DFT results

Sc4SiN3 in P63/mmc / r²SCAN / energy above hull 70 meV/atom / cohesive energy 6.18 eV/atom / states at Fermi level 0.14 per eV per atom / unenhanced Sommerfeld coefficient 2.64 mJ/(mol K²) / density 3.93 g/cm³
Ir3InB2 in Pmma / r²SCAN / energy above hull 57 meV/atom / cohesive energy 6.25 eV/atom / states at Fermi level 0.29 per eV per atom / unenhanced Sommerfeld coefficient 4.08 mJ/(mol K²) / density 15.43 g/cm³ / formation energy with spin-orbit coupling -0.200 eV/atom
uranium hafnium nitride UHfN2 in R-3m / r²SCAN / energy above hull 0.0 meV/atom / cohesive energy 7.14 eV/atom / states at Fermi level 0.33 per eV per atom / unenhanced Sommerfeld coefficient 3.08 mJ/(mol K²) / density 14.11 g/cm³ / formation energy with spin-orbit coupling -1.797 eV/atom
Pb2SnO4 in P42/mbc / r²SCAN / vibrational entropy (50 K) 29.4 J/(mol K) / vibrational entropy (100 K) 70.7 J/(mol K) / vibrational entropy (200 K) 138.6 J/(mol K) / vibrational entropy (298 K) 191.8 J/(mol K) / vibrational entropy (600 K) 301.0 J/(mol K) / vibrational entropy (1000 K) 387.1 J/(mol K)
NaIn3As2Se2 in P-4m2 / r²SCAN+rVV10, harmonic / ratio of the lowest phonon gap's upper edge to its lower (1 if there is no gap) by r2SCAN 1 / zero-point energy by r2SCAN 26.5 meV per atom / vibrational entropy at 298 K by r2SCAN 314.4 J/(mol K)
titanium molybdenum nitride TiMo4N3 in Cmcm / a learned potential, harmonic, on a structure that the potential relaxed and DFT didn't / ratio of the lowest phonon gap's upper edge to its lower (1 if there is no gap) by a learned potential 1.58 / zero-point energy by a learned potential 63.1 meV per atom / vibrational entropy at 298 K by a learned potential 164.8 J/(mol K)
L12 PdCu3 in Pm-3m / r²SCAN / electron phonon coupling lambda 0.13 / three lowest branches share of lambda 35 % / superconducting temperature 0.00 K / superconducting temperature anisotropic 0.00 K / Sommerfeld coefficient with phonon enhancement 4.1 mJ/(K² mol of formula units) / states of both spins at Fermi level 0.39 per eV per atom; vs observed: PdCu3 (Fm-3m): Sommerfeld coefficient 3.08 mJ/(mol K²) (disordered)
amorphous Hf57Al43 oxynitride with 21% N / r²SCAN+rVV10 (remark: a learned potential made the glass) / vibrational entropy at 300 K 2.12 k_B per atom / zero-point energy 76.9 meV/atom
manganese bromide MnBr2 in P-3m1 / r²SCAN+U+rVV10 / vibrational entropy (50 K) 18.6 J/(mol K) / vibrational entropy (100 K) 50.4 J/(mol K) / vibrational entropy (200 K) 95.1 J/(mol K) / vibrational entropy (298 K) 123.6 J/(mol K) / vibrational entropy (600 K) 174.9 J/(mol K) / vibrational entropy (1000 K) 213.0 J/(mol K); vs observed: standard entropy 138 J/(mol K) (298 K)
intermetallic Nb12AlSn3 in Pmmm / r²SCAN / energy above hull 11 meV/atom / cohesive energy 5.88 eV/atom / states at Fermi level 1.40 per eV per atom / unenhanced Sommerfeld coefficient 53.0 mJ/(mol K²) / density 8.47 g/cm³ / formation energy with spin-orbit coupling -0.225 eV/atom
vacancy-ordered double perovskite Cs2TiCl6 / r²SCAN+rVV10 / vibrational entropy (50 K) 62.1 J/(mol K) / vibrational entropy (100 K) 146.7 J/(mol K) / vibrational entropy (200 K) 270.0 J/(mol K) / vibrational entropy (298 K) 352.8 J/(mol K) / vibrational entropy (600 K) 504.9 J/(mol K) / vibrational entropy (1000 K) 618.3 J/(mol K)
titanium niobium arsenide TiNbAs in Pnma / r²SCAN+DMFT at 600 K with a fixed double counting / magnetic ions' share of the states at the poorer edge of the gap by DMFT, taken as 0 if there is no gap or a wide band sets it 0.00 % / electronic heat capacity coefficient by DMFT 4.35 mJ/(mol K²)
1T-PdSe2 / PBEsol+DMFT / electronic heat capacity coefficient γ 3.126 mJ/(mol K²)
intermetallic Mo2FePt in P4/mmm / r²SCAN / energy above hull 132 meV/atom / cohesive energy 5.46 eV/atom / states at Fermi level 0.70 per eV per atom / unenhanced Sommerfeld coefficient 6.60 mJ/(mol K²) / density 12.89 g/cm³ / formation energy with spin-orbit coupling -0.052 eV/atom
intermetallic Fe5Rh in P4/mmm / r²SCAN / energy above hull 0.0 meV/atom / cohesive energy 4.91 eV/atom / states at Fermi level 0.47 per eV per atom / unenhanced Sommerfeld coefficient 6.60 mJ/(mol K²) / density 8.60 g/cm³
intermetallic V3Zn6Al2Ga in C2/m, under biaxial strain of -1.5% in the (001) plane / PBEsol+DMFT / electronic heat capacity coefficient γ 13.42 mJ/(mol K²)
Sc2FeCuCo4C2 in I4/mmm / PBEsol+DMFT / electronic heat capacity coefficient γ 23.31 mJ/(mol K²)
SrLaMgRuO6 in Pc / r²SCAN / isochoric heat capacity (50 K) 32 J/(mol K) / isochoric heat capacity (100 K) 85 J/(mol K) / isochoric heat capacity (200 K) 160 J/(mol K) / isochoric heat capacity (298 K) 197 J/(mol K) / isochoric heat capacity (600 K) 234 J/(mol K) / isochoric heat capacity (1000 K) 243 J/(mol K)
intermetallic TaAl in P21/m / r²SCAN / energy above hull 53 meV/atom / cohesive energy 6.05 eV/atom / states at Fermi level 0.46 per eV per atom / unenhanced Sommerfeld coefficient 2.18 mJ/(mol K²) / density 10.42 g/cm³ / formation energy with spin-orbit coupling -0.280 eV/atom; vs observed: TaAl (phase not stated): formation enthalpy -19.2 kcal/mol (298 K)
Nb2Co2In in P4/mbm / r²SCAN / energy above hull 29 meV/atom / cohesive energy 5.04 eV/atom / states at Fermi level 0.40 per eV per atom / unenhanced Sommerfeld coefficient 4.75 mJ/(mol K²) / density 8.99 g/cm³
Ni2VGa in P4/mmm / r²SCAN / energy above hull 55 meV/atom / cohesive energy 4.47 eV/atom / states at Fermi level 0.48 per eV per atom / unenhanced Sommerfeld coefficient 4.56 mJ/(mol K²) / density 8.21 g/cm³
YPtIn in P-62m / r²SCAN / isochoric heat capacity (50 K) 35.1 J/(mol K) / isochoric heat capacity (100 K) 59.7 J/(mol K) / isochoric heat capacity (200 K) 70.5 J/(mol K) / isochoric heat capacity (298 K) 72.9 J/(mol K) / isochoric heat capacity (600 K) 74.4 J/(mol K) / isochoric heat capacity (1000 K) 74.7 J/(mol K)
Ca3Ir6P5 in Pmmn / r²SCAN / energy above hull 80 meV/atom / cohesive energy 5.62 eV/atom / states at Fermi level 0.33 per eV per atom / unenhanced Sommerfeld coefficient 10.9 mJ/(mol K²) / density 10.3 g/cm³ / formation energy with spin-orbit coupling -0.889 eV/atom
intermetallic Ba2PdZn3Ga4 in P-4m2 / r²SCAN / energy above hull 53 meV/atom / cohesive energy 2.84 eV/atom / states at Fermi level 0.39 per eV per atom / unenhanced Sommerfeld coefficient 9.1 mJ/(mol K²) / density 6.50 g/cm³